According to DFT-r2SCAN, Nd2AlO3N (#107) has a Cv (T = 50 K) of 21.0 J/(mol K), a Cv (T = 100 K) of 56.7 J/(mol K), a Cv (T = 200 K) of 107.8 J/(mol K), a Cv (T = 298 K) of 135.1 J/(mol K), a Cv (T = 600 K) of 162.4 J/(mol K) and a Cv (T = 1000 K) of 170.1 J/(mol K).